Simulation summary

Formula & Symmetry & Method & Result \\
\hline
cubic LiMgHgBi & F$\bar{4}$3m & r2SCAN & unit cell volume (16 atoms) 364.8 Å³; volume per atom 22.80 Å³ \\
triclinic Na$_4$PuO$_4$(OH)$_3$·2H$_2$O & P$\bar{1}$ & r2SCAN & unit cell volume 457.0 Å³; number of atoms in the cell 42 \\
orthorhombic YFeCo & Imma & SevenNet-l3i5 (machine-learned potential) & unit cell volume 193.2 Å³; number of atoms in the cell 12 \\
monoclinic HfSnSe$_2$Te$_2$ & Pm & r2SCAN+D3(BJ) & unit cell volume 177.0 Å³; number of atoms in the cell 6 \\
tetragonal Ta$_2$VBi & I4/mcm & r2SCAN+rVV10 & unit cell volume (32 atoms) 593.9 Å³ \\
Bi4S3 & R-3m & r2SCAN+D3(BJ) & unit cell volume (hexagonal axes, Z = 6) 1201 Å³ \\
B3 MgS & - & OFR2 & unit cell volume (Z = 4) 178.0 Å³ \\
orthorhombic K$_2$InBi & Ibca & r2SCAN & unit cell volume (Z = 16) 2549 Å³ \\
monoclinic AuPS$_2$ & Pm & rVV10 & unit cell volume (4 atoms) 91.00 Å³; volume per atom 22.75 Å³ \\
rhombohedral BaPbF$_6$ & R$\bar{3}$m & WC & unit cell volume (hexagonal axes) 383.8 Å³; number of formula units Z 3; volume per atom 15.99 Å³ \\
Bi16Ni7MoO48 & C2/m & r2SCAN+U & unit cell volume (144 atoms) 1850 Å³ \\
trigonal Hg$_3$Zn$_3$S$_2$Te$_4$ & P3m1 & PBEsol & unit cell volume 337.0 Å³; number of atoms in the cell 12; volume per atom 28.08 Å³ \\
YZrIrO6 & P21/c & r2SCAN & unit cell volume (Z = 4) 443.5 Å³ \\
orthorhombic TiNbN$_2$ & Pmm2 & PET-MAD-S 1.6 (machine-learned potential) & unit cell volume (Z = 1) 41.00 Å³ \\
monoclinic Gd$_2$WO$_6$ & - & r2SCAN & unit cell volume (72 atoms) 949.0 Å³ \\
PtAu2O5 & Cmmm & r2SCAN & unit cell volume 445.4 Å³; number of formula units Z 4 \\
monoclinic Fe$_3$Se$_7$ & C2/c & r2SCAN+rVV10 & unit cell volume 1374 Å³; number of formula units Z 8; volume per atom 17.18 Å³ \\
hexagonal Nb$_2$SiC & P6$_3$/mmc & r2SCAN & unit cell volume 111.4 Å³; number of atoms in the cell 8 \\
ScMnAl & Imma & MACE-MPA-0 (machine-learned potential) & unit cell volume 198.7 Å³; number of atoms in the cell 12 \\
orthorhombic SbTaO$_4$ & Cmmm & PBE & unit cell volume (12 atoms) 167.8 Å³; volume per atom 13.98 Å³ \\
cubic LiZnSb & F$\bar{4}$3m & PBE & unit cell volume 262.0 Å³; number of atoms in the cell 12 \\
tetragonal Ta$_2$Nb$_3$ & I4/mmm & r2SCAN & unit cell volume 180.4 Å³; number of formula units Z 2; volume per atom 18.04 Å³ \\
triclinic BaZnP$_2$O$_7$ & P$\bar{1}$ & r2SCAN+D4 & unit cell volume 283.8 Å³; number of atoms in the cell 22 \\
monoclinic ZrPt$_5$Al & C2/m & PBEsol & unit cell volume 432.0 Å³; number of formula units Z 4 \\